Calculated properties

tetragonal Al4Au3La (space group P4/mmm) by r²SCAN → optical absorption per unit volume of a small spherical particle in water between 400 and 700 nm 21 μm²/μm³, optical absorption per unit volume of a small spherical particle in water between 700 and 1350 nm 4.8 μm²/μm³
hexagonal Zn3AuIrRhZr3 (space group P-6) by r²SCAN → optical absorption per unit volume of a small spherical particle in water between 400 and 700 nm 14 μm²/μm³, optical absorption per unit volume of a small spherical particle in water between 700 and 1350 nm 5.9 μm²/μm³
orthorhombic CuZr2Si4 (space group Cmcm) by r²SCAN → optical absorption per unit volume of a small spherical particle in water between 400 and 700 nm 11 μm²/μm³, optical absorption per unit volume of a small spherical particle in water between 700 and 1350 nm 4.4 μm²/μm³
monoclinic In9Mg3Sr (space group C2/m) by r²SCAN → optical absorption per unit volume of a small spherical particle in water between 400 and 700 nm 6.9 μm²/μm³, optical absorption per unit volume of a small spherical particle in water between 700 and 1350 nm 2.1 μm²/μm³